First-principles data

the study of adsorption in HSE06 (starting from r²SCAN's structures) predicts that the (20-1) surface of Sr2Bi2O2S3 in C2/m has a HSE06-calculated hydrogen adsorption energy ΔE_H of 1.01 eV.